Computed values

At the r²SCAN level, KSr5Ti4V2N12 in #99 shows a unit cell volume (24 atoms) of 343.0 Å³ and a volume per atom of 14.29 Å³.

At the GGA-PBE level, Na2GaAlS4 in #7 shows a unit-cell volume (16 atoms) of 381.4 Å³.

According to GGA-PBEsol, Mg2NF in #141 has a cell volume V (16 atoms) of 175.1 Å³ and a volume per atom of 10.95 Å³.

According to rVV10, TiPt2SSe5 in #156 has a conventional cell volume (Z = 1) of 197.1 Å³.